{"formula": "WMo3Se8", "sg": "Imm2", "xc": "DFT-LDA", "conventional cell volume [Å³]": 475.7, "number of formula units Z": 2, "volume per atom [Å³]": 19.82}
{"formula": "HfK2O6Ru", "sg": "Fm-3m", "xc": "r2SCAN meta-GGA", "unit-cell volume [Å³]": 505.6, "number of formula units Z": 4}